{"formula": "VSc3O4Cl4", "sg": "#42", "xc": "BEEF-vdW", "unit cell volume [Å³]": 923.5, "number of formula units Z": 4}
{"formula": "V4O9", "sg": "Pnma", "xc": "DFT (PBEsol)", "cell volume V [Å³]": 581.9, "number of atoms in the cell": 52, "volume per atom [Å³]": 11.19}
{"formula": "ZrSnS2Te2", "sg": "#187", "xc": "optB88-vdW", "volume of the conventional unit cell [Å³]": 163.2, "number of atoms in the cell": 6, "volume per atom [Å³]": 27.20}
{"formula": "VFe2O5", "sg": "#15", "xc": "PBE+U", "unit cell volume [Å³]": 407.0, "number of atoms in the cell": 32, "volume per atom [Å³]": 12.72}
{"formula": "ZnIrMg2Sr", "sg": "#123", "xc": "DFT (r2SCAN)", "volume of the unit cell [Å³]": 122.1, "number of atoms in the cell": 5}
{"formula": "Heusler Rh2CuSn", "sg": "Fm-3m", "xc": "rev-vdW-DF2", "cell volume V (Z = 4) [Å³]": 243.1}
{"formula": "Fe2SrBaO4", "sg": "#121", "xc": "r²SCAN+U+rVV10", "cell volume V (16 atoms) [Å³]": 235.8, "volume per atom [Å³]": 14.74}
{"formula": "NbTaP2", "sg": "#5", "xc": "DFT (PBEsol)", "unit cell volume [Å³]": 124.0, "number of formula units Z": 2}
{"formula": "hcp Ni", "sg": "P63/mmc", "xc": "DFT (PBEsol)", "unit cell volume (2 atoms) [Å³]": 20.80}
{"formula": "SnGe4SiN8", "sg": "#12", "xc": "DFT (PBE)", "unit-cell volume [Å³]": 294.6, "number of formula units Z": 2}
{"formula": "Ni2WTa3", "sg": "#42", "xc": "DFT (r2SCAN)", "unit cell volume (Z = 4) [Å³]": 361.4}
{"formula": "Al3InN4", "sg": "#6", "xc": "DFT (PBEsol)", "volume of the conventional unit cell [Å³]": 92.89, "number of atoms in the cell": 8}
{"formula": "Sr2SeS5", "sg": "#1", "xc": "DFT (PBEsol)", "volume of the unit cell [Å³]": 194.8, "number of atoms in the cell": 8}
{"formula": "ZnMnSi2O6", "sg": "C2/c", "xc": "hybrid DFT (HSE06)", "volume of the unit cell [Å³]": 468.0, "number of formula units Z": 4}
{"formula": "In6P2As3Sb", "sg": "#25", "xc": "GFN1-xTB (tight binding)", "volume of the conventional unit cell [Å³]": 340.7, "number of formula units Z": 1, "volume per atom [Å³]": 28.39}
{"formula": "TaAl2KO6", "sg": "#99", "xc": "RPBE", "conventional cell volume (Z = 1) [Å³]": 120.6, "volume per atom [Å³]": 12.06}
{"formula": "Si2GeSn", "sg": "#25", "xc": "DFT (PBEsol)", "unit cell volume [Å³]": 190.6, "number of formula units Z": 2}
{"formula": "GaInSb2", "sg": "#115", "xc": "PET-OMat-S (machine-learned potential)", "volume of the unit cell (4 atoms) [Å³]": 105.9}
{"formula": "CrGe2Se3", "sg": "#71", "xc": "DFT-LDA", "cell volume [Å³]": 237.0, "number of formula units Z": 2}
{"formula": "ZnIr2", "sg": "#12", "xc": "DFT (r2SCAN)", "unit cell volume (Z = 4) [Å³]": 168.5}
{"formula": "orthorhombic IrV", "xc": "DFT (r2SCAN)", "volume of the conventional unit cell [Å³]": 108.7, "number of atoms in the cell": 8}
{"formula": "Al3LuO6", "sg": "#29", "xc": "DFT (r2SCAN)", "cell volume (Z = 8) [Å³]": 822.4}
{"formula": "Cu2SO4", "sg": "P2/c", "xc": "rev-vdW-DF2", "conventional cell volume (14 atoms) [Å³]": 182.2, "volume per atom [Å³]": 13.02}
{"formula": "Pt2Pd6V", "sg": "#69", "xc": "DFT (r2SCAN)", "unit cell volume (Z = 4) [Å³]": 529.6}